Computed values

the LaBr3(10-10)/Cs2PtC2(10-10) interface was studied in r2SCAN+rVV10 with HSE06 band edges, where its valence-band edge of the film above that of the substrate equals -3.62 eV and its conduction-band edge of the film above that of the substrate equals -0.73 eV.

Within r2SCAN+rVV10 with HSE06 band edges, the MgTiO3(01-12)/CaMnO3(010) interface is found to have a valence-band edge of the film above that of the substrate of -0.781 eV and a conduction-band edge of the film above that of the substrate of 2.58 eV.

Within r2SCAN+rVV10 with HSE06 band edges, F-43m AlAs(110) on Pnma YScO3(001) is found to have a valence-band edge of the film above that of the substrate of 2.70 eV and a conduction-band edge of the film above that of the substrate of -1.62 eV.

the AlInP2(001) [zincblende (100)]/GaAs(100) interface, lattice match 2 was studied in r2SCAN+rVV10 with HSE06 band edges (remark: not checked against measurements), where its valence-band edge of the film above that of the substrate equals -0.73 eV and its conduction-band edge of the film above that of the substrate equals 0.16 eV. As measured, the interface of GaAs with In0.5Al0.5P has a valence band offset of 0.62 eV (GaAs's edge is the higher) and a conduction band offset of 0.31 eV (In0.5Al0.5P's edge is the higher).

the PbS(100)/InGaP2(100) [zincblende (110)] interface was studied in r2SCAN+rVV10 with HSE06 band edges, where its valence-band edge of the film above that of the substrate equals 0.27 eV.

Within r2SCAN+rVV10 with HSE06 band edges, the CdSnP2(110)/NdPdBi(110) interface (remark: 4f levels left out) is found to have a valence-band edge of the film above that of the substrate of -1.01 eV and a conduction-band edge of the film above that of the substrate of -0.02 eV.

Within r2SCAN+rVV10 with dielectric-dependent hybrid r2SCAN band edges, the cubic CdS(100)/ZnSnAs2(100) interface, lattice match 2 (remark: not checked against measurements) is found to have a valence-band edge of the film above that of the substrate of -1.46 eV and a conduction-band edge of the film above that of the substrate of 0.51 eV.

Within r2SCAN+rVV10 with HSE06 band edges, the InN(10-10)/NiCl2(0001) interface is found to have a valence-band edge of the film above that of the substrate of 2.26 eV and a conduction-band edge of the film above that of the substrate of -1.29 eV.

the ZnO(10-10)/MgO2H2(0001) interface was studied in r2SCAN+rVV10 with HSE06 band edges, where its valence-band edge of the film above that of the substrate equals 1.67 eV and its conduction-band edge of the film above that of the substrate equals -2.35 eV.

the P(010)/Ca4As2O(001) interface was studied in r2SCAN+rVV10 with HSE06 band edges, where its valence-band edge of the film above that of the substrate equals 0.161 eV and its conduction-band edge of the film above that of the substrate equals -1.31 eV.

Cmcm InBr(110) on C2/c BiO2(11-1) was studied in r2SCAN+rVV10 with HSE06 band edges, where its valence-band edge of the film above that of the substrate equals 2.40 eV and its conduction-band edge of the film above that of the substrate equals 1.40 eV.

I41/amd HfSiO4(110) on P42/mnm SnO2(101) was studied in r2SCAN+rVV10 with HSE06 band edges, where its valence-band edge of the film above that of the substrate equals -0.385 eV and its conduction-band edge of the film above that of the substrate equals 4.05 eV.

the cubic HfO2(111)/CaMg2Sb2(0001) interface was studied in r2SCAN+rVV10 with HSE06 band edges, where its valence-band edge of the film above that of the substrate equals -3.82 eV and its conduction-band edge of the film above that of the substrate equals 0.44 eV.

the TiNb3O6(10-11)/SrTiO3(110) interface was studied in r2SCAN+rVV10 with HSE06 band edges, where its valence-band edge of the film above that of the substrate equals 2.58 eV and its conduction-band edge of the film above that of the substrate equals 0.595 eV.

the rhombohedral GeTe(11-20)/tetragonal ZrO2(100) interface, lattice match 2 was studied in r2SCAN+rVV10 with HSE06 band edges, where its valence-band edge of the film above that of the substrate equals 3.90 eV and its conduction-band edge of the film above that of the substrate equals -1.09 eV.

Within r2SCAN+rVV10 with HSE06 band edges, the SrBi2Ta2O9(110)/rhombohedral MoS2(0001) interface is found to have a valence-band edge of the film above that of the substrate of -1.44 eV and a conduction-band edge of the film above that of the substrate of 0.88 eV.